DFT results

monoclinic ordered Cd0.5Zn0.5Te [Cm, No. 8], fluorine atom occupying a tellurium lattice site, site 2a at 0.05 0 0.7 by r2SCAN+rVV10 with HSE06 band edges -> zero phonon line (electron capture at charge 0) 1.18 eV, relaxation energy (electron capture at charge 0) 0.98 eV, mean phonon energy (electron capture at charge 0) 13 meV, lower bound on the Huang Rhys factor (electron capture at charge 0) 73.5, classical barrier to nonradiative capture (electron capture at charge 0) 0.01 eV
orthorhombic Ge4Se9 [Pca2_1, No. 29], fluorine atom occupying a selenium lattice site, site 4a at 0.15 0.34 0.48 by HSE06 hybrid DFT -> zero phonon line (hole capture at charge -1) 1.19 eV, relaxation energy (hole capture at charge -1) 0.52 eV, mean phonon energy (hole capture at charge -1) 22 meV, lower bound on the Huang Rhys factor (hole capture at charge -1) 23.0, classical barrier to nonradiative capture (hole capture at charge -1) 0.22 eV, emission peak if radiative (hole capture at charge -1) 0.67 eV
rhombohedral CaZr(SO4)3 [R3c, No. 161], calcium self-interstitial by r2SCAN with HSE06 band edges (remark: further charges may be stable) -> zero phonon line (hole capture at charge +1) 4.38 eV, relaxation energy (hole capture at charge +1) 1.39 eV, emission peak if radiative (hole capture at charge +1) 2.99 eV, emission width at 300 K (hole capture at charge +1) 0.84 eV
Ag2Al2TeS3 [C2], Te vacancy by r2SCAN with HSE06 band edges -> zero phonon line (hole capture at charge -1) 1.93 eV, relaxation energy (hole capture at charge -1) 0.39 eV, mean phonon energy (hole capture at charge -1) 27 meV, classical barrier to nonradiative capture (hole capture at charge -1) 1.55 eV, emission peak if radiative (hole capture at charge -1) 1.54 eV, emission width at 300 K (hole capture at charge -1) 0.35 eV